| formula | space group | method | remark | result |
|---|---|---|---|---|
| Zn3BeTe4 | P-43m | HSEsol | - | unit-cell volume 210.9 Å³; number of formula units Z 1; volume per atom 26.36 Å³ |
| Rb2U3RuO12 | R-3m | r2SCAN | - | cell volume V (hexagonal axes) 962.3 Å³; number of atoms in the cell 54 |
| HCoO2 | Cmcm | PET-OMat-S (machine-learned potential) | - | cell volume (Z = 4) 122.9 Å³ |
| ordered In0.5Al0.5P0.5As0.5 | P3m1 | PBE | - | unit cell volume (4 atoms) 100.7 Å³ |
| Cs2SnO3 | Cmcm | r2SCAN | - | unit cell volume 513.1 Å³; number of atoms in the cell 24 |
| CsNaPbF6 | P312 | PBEsol+D3 | - | volume of the conventional unit cell (9 atoms) 188.5 Å³ |
| PtS2 | Pnnm | SevenNet-0 (machine-learned potential) | doubtful: it relaxed to a cell whose proportions differ from the given one's by over 8% | unit cell volume (6 atoms) 105.4 Å³ |
| Ni2PdZn3 | P4/mmm | MACE-MPA-0 (machine-learned potential) | - | cell volume V (6 atoms) 77.39 Å³ |
| Ni2PdCd4 | I4/mmm | PBEsol | - | unit cell volume (14 atoms) 222.8 Å³; volume per atom 15.92 Å³ |
| Ni | - | AM05 | - | volume of the unit cell (4 atoms) 41.22 Å³; volume per atom 10.31 Å³ |
| Tb2ThNi2 | C2/m | r2SCAN | - | volume of the conventional unit cell (Z = 4) 453.0 Å³ |
| Ba2InSbO6 | Fm-3m | SevenNet-0 (machine-learned potential) | - | volume of the conventional unit cell 592.2 Å³; number of atoms in the cell 40 |
| Li3AgI4 | Amm2 | PBEsol | - | cell volume V 514.3 Å³; number of formula units Z 2 |
| TiPtS3Te | P3m1 | r²SCAN+D3(BJ) | - | volume of the conventional unit cell 125.9 Å³; number of atoms in the cell 6; volume per atom 20.99 Å³ |
| BaHo3Ir3 | P4/nmm | r2SCAN | - | conventional cell volume 335.3 Å³; number of atoms in the cell 14 |
| SnCd3Te4 | I-42m | LDA | - | volume of the conventional unit cell (Z = 2) 561.6 Å³ |
| Ba2Ag2ZnO2Se2 | Cmce | r²SCAN+rVV10 | - | volume of the conventional unit cell 724.3 Å³; number of formula units Z 4; volume per atom 20.12 Å³ |
| As16S17 | P1 | r²SCAN+rVV10 | - | volume of the conventional unit cell 855.7 Å³; number of formula units Z 1 |
| GaB5N3P3 | Cm | PET-OMAD-S (machine-learned potential) | - | unit cell volume (Z = 2) 226.9 Å³ |
| Be2ZnCdS4 | Pc | r2SCAN | - | unit cell volume 287.2 Å³; number of formula units Z 2 |
| GaAl2N3 | Cm | r²SCAN+rVV10 | - | cell volume V (Z = 4) 256.6 Å³ |
| RuAl2 | I4/mmm | HSE06 | - | unit cell volume 81.69 Å³; number of formula units Z 2 |
| CsPbSnBr5 | Fmmm | LDA | - | cell volume (Z = 8) 1982 Å³ |
| Tl2Sr2O5 | Cmc2_1 | r2SCAN | - | unit cell volume (Z = 4) 565.6 Å³ |
| Sc4Zn3CdSn4 | Imm2 | HSEsol | - | volume of the conventional unit cell 478.6 Å³; number of formula units Z 2 |
| LuRh6SbAs3 | P-6m2 | PBEsol | - | volume of the conventional unit cell (11 atoms) 173.9 Å³ |
| GaAlAsSb | R3m | PBE | - | unit cell volume (hexagonal axes) 324.0 Å³; number of formula units Z 3 |
| ZnAl2SiN4 | Pm | LDA | - | unit cell volume 81.39 Å³; number of atoms in the cell 8; volume per atom 10.17 Å³ |
| HfPtSe4 | C2/m | vdW-DF-cx | - | conventional cell volume (12 atoms) 276.3 Å³ |
| LiInSi2O6 | C2/c | PBEsol | - | volume of the unit cell 452.4 Å³; number of atoms in the cell 40 |
| MgZn4Se4Te | Imm2 | PET-OMat-S (machine-learned potential) | - | unit cell volume 508.9 Å³; number of formula units Z 2 |
| Ti3B5C | P-62m | PBE | - | volume of the unit cell 75.33 Å³; number of formula units Z 1 |